Computed values

r2SCAN shifted to the HSE06 gap predicts that Mg2CdIO6 (R3) has a calculated offset of the absorption onset above the band gap of 0.34 eV, a threshold energy for direct absorption of 10 per micrometer of 1.55 eV, an α_dir(589 nm) of 0.00 per μm and an ideal solar conversion efficiency of a 0.5 micron thick PV cell without phonon-assisted absorption of 8.5 %.

r2SCAN shifted to the HSE06 gap+SOC gives RbKCdPb (Ama2) a calculated offset of the absorption onset above the band gap of 0.26 eV, a threshold energy for direct absorption of 10 per micrometer of 1.21 eV, an α_dir(589 nm) of 69 per μm and an ideal solar conversion efficiency of a 0.5 micron thick PV cell without phonon-assisted absorption of 8.5 %.

r2SCAN+rVV10 shifted to the HSE06 gap gives TcCl4 (Pbca) a calculated offset of the absorption onset above the band gap of 0.03 eV, a threshold energy for direct absorption of 10 per micrometer of 3.13 eV, an α_dir(589 nm) of 0.00 per μm and an ideal solar conversion efficiency of a 0.5 micron thick PV cell without phonon-assisted absorption of 8.2 %.

r2SCAN+rVV10 shifted to the HSE06 gap gives PdSiTe3 (C2/m) a calculated offset of the absorption onset above the band gap of 0.24 eV, a threshold energy for direct absorption of 10 per micrometer of 1.92 eV, an α_dir(589 nm) of 24 per μm and an ideal solar conversion efficiency of a 0.5 micron thick PV cell without phonon-assisted absorption of 26.0 %.

r2SCAN+U shifted to the HSE06 gap gives monoclinic V2O3 a calculated offset of the absorption onset above the band gap of 0.09 eV, a threshold energy for direct absorption of 10 per micrometer of 2.53 eV, an α_dir(589 nm) of 0.00 per μm and an ideal solar conversion efficiency of a 0.5 micron thick PV cell without phonon-assisted absorption of 17.5 %.

r2SCAN+rVV10 shifted to the HSE06 gap predicts that Sr2CaSnSe4 (P2/m) has a calculated offset of the absorption onset above the band gap of 0.18 eV, a threshold energy for direct absorption of 10 per micrometer of 3.14 eV, an α_dir(589 nm) of 0.00 per μm and an ideal solar conversion efficiency of a 0.5 micron thick PV cell without phonon-assisted absorption of 11.4 %.

r2SCAN+U shifted to the HSE06 gap gives CrAm2SbO7 (Imma) a calculated offset of the absorption onset above the band gap of 0.18 eV, a threshold energy for direct absorption of 10 per micrometer of 2.85 eV, an α_dir(589 nm) of 0.00 per μm and an ideal solar conversion efficiency of a 0.5 micron thick PV cell without phonon-assisted absorption of 10.0 %.

r2SCAN shifted to the HSE06 gap gives Y2ZnRhO6 (P2_1/c) a calculated offset of the absorption onset above the band gap of 0.00 eV, a threshold energy for direct absorption of 10 per micrometer of 1.60 eV, an α_dir(589 nm) of 11 per μm and an ideal solar conversion efficiency of a 0.5 micron thick PV cell without phonon-assisted absorption of 29.4 %.

r2SCAN+U shifted to the HSE06 gap predicts that MnInGaO4 (Imma) has a calculated offset of the absorption onset above the band gap of 1.27 eV, a threshold energy for direct absorption of 10 per micrometer of 4.10 eV, an α_dir(589 nm) of 0.34 per μm and an ideal solar conversion efficiency of a 0.5 micron thick PV cell without phonon-assisted absorption of 9.5 %.

r2SCAN+rVV10 shifted to the HSE06 gap gives Cs3Rb2CuSb2 (R-3m) a calculated offset of the absorption onset above the band gap of 0.47 eV, a threshold energy for direct absorption of 10 per micrometer of 2.20 eV, an α_dir(589 nm) of 3.3 per μm and an ideal solar conversion efficiency of a 0.5 micron thick PV cell without phonon-assisted absorption of 17.5 %.

r2SCAN+rVV10 shifted to the HSE06 gap predicts that KCdRuCl6 (P312) has a calculated offset of the absorption onset above the band gap of 0.13 eV, a threshold energy for direct absorption of 10 per micrometer of 3.33 eV, an α_dir(589 nm) of 0.26 per μm and an ideal solar conversion efficiency of a 0.5 micron thick PV cell without phonon-assisted absorption of 11.8 %.

r2SCAN+rVV10 shifted to the HSE06 gap predicts that Ge4SiSe6 (Cc) has a calculated offset of the absorption onset above the band gap of 0.12 eV, a threshold energy for direct absorption of 10 per micrometer of 2.09 eV, an α_dir(589 nm) of 11 per μm and an ideal solar conversion efficiency of a 0.5 micron thick PV cell without phonon-assisted absorption of 24.3 %.

r2SCAN+rVV10 shifted to the HSE06 gap gives SiTe (C2) a calculated offset of the absorption onset above the band gap of 0.30 eV, a threshold energy for direct absorption of 10 per micrometer of 1.34 eV and an ideal solar conversion efficiency of a 0.5 micron thick PV cell without phonon-assisted absorption of 22.3 %.

r2SCAN+rVV10 shifted to the HSE06 gap predicts that Bi3O2Se3 (I4/mmm) has a calculated offset of the absorption onset above the band gap of 0.39 eV, a threshold energy for direct absorption of 10 per micrometer of 1.63 eV, an α_dir(589 nm) of 39 per μm and an ideal solar conversion efficiency of a 0.5 micron thick PV cell without phonon-assisted absorption of 20.7 %.

r2SCAN+rVV10 shifted to the HSE06 gap gives Rb3La3PuS8 (R-3m) a calculated offset of the absorption onset above the band gap of 0.10 eV, a threshold energy for direct absorption of 10 per micrometer of 4.06 eV, an α_dir(589 nm) of 0.00 per μm and an ideal solar conversion efficiency of a 0.5 micron thick PV cell without phonon-assisted absorption of 16.0 %.

r2SCAN shifted to the HSE06 gap predicts that BaBeNpN3 (P-1) has a calculated offset of the absorption onset above the band gap of 0.37 eV, a threshold energy for direct absorption of 10 per micrometer of 2.54 eV, an α_dir(589 nm) of 0.00 per μm and an ideal solar conversion efficiency of a 0.5 micron thick PV cell without phonon-assisted absorption of 14.2 %.